Simulation summary

[HSE06+SOC] Mg2Ga2Se5 (P-3m1): ratio of a-axis electrical conductivity to relaxation time at 900 K without doping = 0.0030 ×10¹⁸ per Ω m s, relaxation-time-normalized electrical conductivity of the undoped crystal parallel to the c axis at 900 K = 0.0011 ×10¹⁸ per Ω m s
[r²SCAN+U+rVV10] trigonal Rb₃NaCr₂Cl₉ (P3̄m1, #164): magnetic moment on the chromium atom = 3.11 μ_B
[r²SCAN] monoclinic Li₂MnUSe₄ (P2/m, #10): net magnetization = 0.9 Bohr magnetons per atom
[r²SCAN] Y3Cu2Ag3 (P-62m): bare Drude plasma energy = 3.33 eV, lowest principal unscreened plasma frequency = 3.14 eV, lowest plasmon energy = 11.45 eV, localized surface plasmon resonance quality factor −ε1/ε2 at 633 nm = 0.38, solar absorptance at zero transmittance = 36 %, visible light transmittance of a 10 nm film = 38 %